Formula	Symmetry	System	Functional	Result
YAlWSe$_6$	P312	-	PBEsol	average volume per atom 23.8 Å3/atom
ordered Cd$_{0.4}$Zn$_{0.6}$Se	R3m	lattice fixed to that of Mg$_2$Zn$_3$Se$_5$	r2SCAN	lowest optical-branch frequency at the BZ center (negative for an imaginary mode) 21.66 cm-1; direction-averaged optical dielectric constant 6.430; static refractive index n(0) averaged over directions 2.536